MACE-MPA-0 (machine-learned potential) predicts that Mn$_2$FePtPd$_4$ (Pmm2) (remark: not the ground state) has a unit cell volume of 119.0 Å³, a number of formula units Z of 1 and a volume per atom of 14.88 Å³.
DFT (r2SCAN) predicts that Pd4PtInP (P4/mmm) has a volume of the conventional unit cell (7 atoms) of 108.9 Å³ and a volume per atom of 15.56 Å³.
PBE+D3(BJ) predicts that SiS$_2$ (silicon disulfide) (P4$_2$/mnm) has a cell volume (6 atoms) of 102.1 Å³ and a volume per atom of 17.02 Å³.
DFT (r2SCAN) gives LiGaSe$_2$ (lithium gallium selenide) (Pna2$_1$) a volume of the unit cell (Z = 4) of 375.5 Å³.
DFT (PBEsol) gives TiNb$_2$CN$_2$ (Amm2) a volume of the conventional unit cell of 126.2 Å³, a number of formula units Z of 2 and a volume per atom of 10.52 Å³.
PET-MAD-S 1.6+D3(BJ) (machine-learned potential) predicts that NaGaSTe (R3m) has a conventional cell volume (hexagonal axes) of 346.9 Å³ and a number of formula units Z of 3.
PBE+D3(BJ) predicts that AgGaS$_2$ (silver gallium sulfide) (P-6m2) has a unit cell volume (Z = 2) of 182.4 Å³.
DFT (r2SCAN) gives MoPd2Si3 (Pmc21) a volume of the unit cell of 174.7 Å³ and a number of atoms in the cell of 12.
hybrid DFT (HSE06) predicts that LaScAg$_2$Cd$_2$Sb$_4$ (P3m1) has a unit-cell volume of 538.7 Å³, a number of formula units Z of 2 and a volume per atom of 26.93 Å³.
DFT (r2SCAN) predicts that SrLa$_2$F$_8$ (Cm) has a volume of the unit cell of 339.2 Å³ and a number of formula units Z of 2.
DFT (PBEsol) gives Zr$_6$Pd$_7$Al$_{16}$ (Fm-3m) a unit-cell volume of 1870 Å³ and a number of atoms in the cell of 116.
r2SCAN+rVV10 gives Nb$_4$Li$_3$ (P6/mmm) a cell volume V of 114.6 Å³ and a number of atoms in the cell of 7.